Calculated properties

CsRbLiBi in P21/m by r²SCAN → mean nearest-neighbour (NN) distance of bismuth for a coordination number of 2 2.746 Å